r²SCAN predicts that MnTiAs (space group Pnma) has a magnetisation of 0.55 T and a spin polarisation at Fermi level of -49 %.
r2SCAN+U gives cubic spinel Rh$_2$CuO$_4$ a magnetisation of 0.15 T and a spin polarisation at Fermi level of -97 %.
r²SCAN gives SnCuPd$_{14}$ (space group Amm2) a magnetisation of 0.14 T and a spin polarisation at Fermi level of -51 %.
r2SCAN+U predicts that monoclinic Na4CoPd3O8 (sodium cobalt palladium oxide) (space group C2/m) has a magnetisation of 0.064 T.
r²SCAN predicts that PtNi$_{15}$Co$_4$ (space group P4/mmm) has a magnetisation of 1.04 T and a spin polarisation at Fermi level of -74 %.
r²SCAN predicts that Cs3NbF6 (space group P-1) has a magnetisation of 0.10 T.
r2SCAN+rVV10 gives VSb$_3$Se$_8$ (space group R$\bar{3}$m) a magnetisation of 0.072 T and a spin polarisation at Fermi level of -16 %.
r2SCAN+rVV10 predicts that GaPtCs (space group Cmme) has a magnetisation of 0.019 T and a spin polarisation at Fermi level of 8 %.
r2SCAN+U+rVV10 gives VAgNaBr$_6$ (space group C2) a magnetisation of 0.047 T.
In the lab, Co (hcp, P63/mmc) shows a saturation magnetisation of 1.82 T. r²SCAN gives Co (cobalt) (space group P6/mmm) a magnetisation of 1.92 T and a spin polarisation at Fermi level of -65 %.
r²SCAN gives PaLi$_2$F$_6$ (space group P$\bar{3}$1m) a magnetisation of 0.11 T.
r²SCAN gives Bi$_2$RuTi$_4$ (space group I4/mcm) a magnetisation of 0.16 T and a spin polarisation at Fermi level of 92 %.